When In2 Se3 (P31m) is calculated with r²SCAN+rVV10, the unit cell volume (30 atoms) is 806.1 Å³.